Simulation summary

According to r²SCAN+rVV10, orthorhombic Ba2BiCdSb (Cmc21) has a ⟨V_Bader⟩(Ba) of 31.3 Å3, a ⟨V_Bader⟩(Cd) of 27.1 Å3, a ⟨V_Bader⟩(Bi) of 50.4 Å3 and a ⟨V_Bader⟩(Sb) of 52.9 Å3.
At the r²SCAN+U level, trigonal CsI6LiU (P-31c) shows a ⟨V_Bader⟩(Cs) of 41.6 Å3, a ⟨V_Bader⟩(Li) of 4.4 Å3, a ⟨V_Bader⟩(U) of 22.0 Å3 and a ⟨V_Bader⟩(I) of 54.6 Å3.
At the DFT (r2SCAN) level, orthorhombic PdPtTa (Ama2) shows a ⟨V_Bader⟩(Ta) of 12.5 Å3, a ⟨V_Bader⟩(Pd) of 16.4 Å3 and a ⟨V_Bader⟩(Pt) of 19.0 Å3.
At the DFT (r2SCAN) level, monoclinic CuO8V3 (Cm) shows a ⟨V_Bader⟩(Cu) of 10.7 Å3, a ⟨V_Bader⟩(V) of 7.3 Å3 and a ⟨V_Bader⟩(O) of 14.3 Å3.
According to DFT (r2SCAN), tetragonal AuNiPt (I4mm) has a ⟨V_Bader⟩(Ni) of 10.1 Å3, a ⟨V_Bader⟩(Pt) of 16.7 Å3 and a ⟨V_Bader⟩(Au) of 16.9 Å3.
At the DFT (r2SCAN) level, tetragonal AgCa2CoN (P4/mmm) shows a ⟨V_Bader⟩(Ca) of 13.5 Å3, a ⟨V_Bader⟩(Co) of 18.5 Å3, a ⟨V_Bader⟩(Ag) of 31.4 Å3 and a ⟨V_Bader⟩(N) of 14.1 Å3.
According to DFT (r2SCAN), monoclinic As2AuBi (C2/m) has a ⟨V_Bader⟩(Au) of 24.1 Å3, a ⟨V_Bader⟩(Bi) of 26.3 Å3 and a ⟨V_Bader⟩(As) of 23.0 Å3.
According to DFT (r2SCAN), trigonal CrO6SeTl (P312) has a ⟨V_Bader⟩(Tl) of 15.7 Å3, a ⟨V_Bader⟩(Cr) of 7.4 Å3, a ⟨V_Bader⟩(Se) of 6.5 Å3 and a ⟨V_Bader⟩(O) of 12.0 Å3.
At the DFT (r2SCAN) level, monoclinic CuKPdSe5 (P21/m) shows a ⟨V_Bader⟩(K) of 22.4 Å3, a ⟨V_Bader⟩(Cu) of 14.1 Å3, a ⟨V_Bader⟩(Pd) of 21.0 Å3 and a ⟨V_Bader⟩(Se) of 28.4 Å3.
At the DFT (r2SCAN) level, rhombohedral Mn3S8Y3 (R-3m) shows a ⟨V_Bader⟩(Y) of 14.1 Å3, a ⟨V_Bader⟩(Mn) of 13.6 Å3 and a ⟨V_Bader⟩(S) of 29.9 Å3.
According to DFT (r2SCAN), triclinic Al4O9Sr3 (P-1) has a ⟨V_Bader⟩(Sr) of 18.1 Å3, a ⟨V_Bader⟩(Al) of 3.5 Å3 and a ⟨V_Bader⟩(O) of 17.9 Å3.
According to DFT (r2SCAN), TaRhAu2 (I-4m2) has a ⟨V_Bader⟩(Ta) of 13.0 Å3, a ⟨V_Bader⟩(Rh) of 16.0 Å3 and a ⟨V_Bader⟩(Au) of 17.8 Å3.
According to r²SCAN+rVV10, monoclinic Al2InSe6Sn (C2/c) has a ⟨V_Bader⟩(In) of 17.2 Å3, a ⟨V_Bader⟩(Al) of 6.4 Å3, a ⟨V_Bader⟩(Sn) of 19.8 Å3 and a ⟨V_Bader⟩(Se) of 34.0 Å3.
At the DFT (r2SCAN) level, hexagonal Mn3Nb2Pt (P63/mmc) shows a ⟨V_Bader⟩(Nb) of 15.8 Å3, a ⟨V_Bader⟩(Mn) of 12.8 Å3 and a ⟨V_Bader⟩(Pt) of 21.3 Å3.
According to r²SCAN+rVV10, SrPtTe (P63/mmc) has a ⟨V_Bader⟩(Sr) of 18.7 Å3, a ⟨V_Bader⟩(Pt) of 28.8 Å3 and a ⟨V_Bader⟩(Te) of 30.7 Å3.
According to DFT (r2SCAN), trigonal Ga3Ge2O14Sr3Ta (P321) has a ⟨V_Bader⟩(Sr) of 17.2 Å3, a ⟨V_Bader⟩(Ga) of 8.2 Å3, a ⟨V_Bader⟩(Ge) of 8.2 Å3, a ⟨V_Bader⟩(Ta) of 8.9 Å3 and a ⟨V_Bader⟩(O) of 15.1 Å3.